First-principles data

[r2SCAN meta-GGA] Li18PtTa17O36 (P3m1): volume of the conventional unit cell = 689.8 Å³, number of formula units Z = 1
[r2SCAN+rVV10] YSnVS5 (P2_1/m, no. 11): volume of the conventional unit cell = 1004 Å³, number of formula units Z = 6
[MACE-MPA-0 (machine-learned potential)] RuCoNiGe6 (P3m1, no. 156): volume of the conventional unit cell = 144.6 Å³, number of atoms in the cell = 9, volume per atom = 16.07 Å³
[HSE06 hybrid DFT] CsInSe2 (I-4m2): volume of the conventional unit cell = 267.2 Å³, number of formula units Z = 2
[PET-OMat-S (machine-learned potential)] PdInBi (P6_3mc, no. 186): volume of the conventional unit cell (Z = 2) = 151.7 Å³
[DFT-LDA] Hf3Zn2In (P4/mmm): volume of the conventional unit cell = 107.1 Å³, number of atoms in the cell = 6
[r2SCAN+rVV10] WTeO6 (P2_1/c, no. 14): volume of the conventional unit cell (16 atoms) = 193.1 Å³
[PET-OMat-S (machine-learned potential)] wurtzite CdS (P6_3mc, no. 186): volume of the conventional unit cell = 104.7 Å³, number of atoms in the cell = 4, volume per atom = 26.17 Å³